Simulation summary

When LaO₆U₂ (P2₁, #4) is calculated with r2SCAN+U, the 300 K effective density of valence-band states NV is 3.1e+20 per cm³, the splitting between the top valence band and the next same-spin band is 0.04 eV and the absolute VBM↑–VBM↓ separation is 2.33 eV.
We ran r²SCAN on Al₃CoHf₃PdPt (P6̄, #174) and found that its DOS near EF (about ±0.2 eV) is 0.412 states/eV per atom.
We ran r²SCAN on InMn₂SnTi₄ (P4̄m2, #115) and found that its bulk modulus K is 94 GPa.
When In₂Zr (I4₁/amd, #141) is calculated with r²SCAN, the electron-phonon coupling strength is 0.23, the Σλ_ν/λ for the three lowest phonon branches (ν = 1–3) is 13 %, the superconducting critical temperature Tc is 0.00 K, the superconducting critical temperature Tc (anisotropic calculation) is 0.00 K, the renormalized Sommerfeld coefficient γ0(1 + λep) is 2.6 mJ/(K² mol of formula units) and the spin-summed Fermi-level DOS is 0.30 per eV per atom.
We ran r²SCAN on N₈Pm₃Sm₅ (R3̄m, #166) (remark: 4f levels left out) and found that its E_above_hull is 1 meV atom⁻¹ and its mass density is 8.26 g/cm³.
When amorphous Si59Ca26B15 oxynitride with 39% N is calculated with r2SCAN+rVV10 (remark: a learned potential made the glass), the longitudinal sound velocity is 6.85 km/s and the shear wave speed is 3.81 km/s.
We ran r²SCAN on a Ga₂NiRh₃(110) slab (P4/mmm, #123) (d_slab = 6.3 Å) and found that its theoretical E_gap is 0.0 eV.
We ran MACE-MPA-0 (machine-learned potential) on NbNi₇ (Fm3̄m, #225) and found that its bulk modulus K is 216 GPa.
When tetragonal barium tungstate is calculated with HSE, the theoretical E_gap is 6.3 eV.
When VSe2 (Fmm2) is calculated with r2SCAN+rVV10, the CBM effective mass is 1.30 mₑ.
We ran r²SCAN on Ca₇Mg₂N₆ (C2/m, #12) and found that its shear elastic modulus is 45.9 GPa, its E is 116 GPa, its negative ratio of transverse to axial strain is 0.26, its mass density is 2.82 g/cm³, its bulk modulus is 79.6 GPa and its universal anisotropy is 1.3.
We ran r²SCAN on Y5Ru4Ag (P4/mmm) and found that its bulk modulus K is 102 GPa.